Computed values

Li3IrGe [R3m] was studied in r2SCAN with spin-orbit coupling, where its average spin splitting at the Fermi level (r2SCAN) equals 239 meV.

Within r2SCAN with spin-orbit coupling, PdSbSe [P213] is found to have an average spin splitting at the Fermi level (r2SCAN) of 21 meV.

Within r2SCAN with spin-orbit coupling, NbMoTe4 [Pm] is found to have an average spin splitting at the Fermi level (r2SCAN) of 100 meV.

Na3Li2Ir3N3 [P-62m] was studied in r2SCAN with spin-orbit coupling, where its average spin splitting at the Fermi level (r2SCAN) equals 49 meV.

Hf5SbTe4 [Amm2] was studied in r2SCAN with spin-orbit coupling, where its average spin splitting at the Fermi level (r2SCAN) equals 88 meV.

Within r2SCAN with spin-orbit coupling, BaPt3Ge [P4mm] is found to have an average spin splitting at the Fermi level (r2SCAN) of 157 meV.

Within r2SCAN with spin-orbit coupling, LaIrGe [P-6m2] is found to have an average spin splitting at the Fermi level (r2SCAN) of 181 meV.